Simulation summary

[TM] AgPt2Zn (I-4m2): unit cell volume (8 atoms) = 120.5 Å³
[PBEsol] BeTe (F-43m): unit cell volume (8 atoms) = 176.8 Å³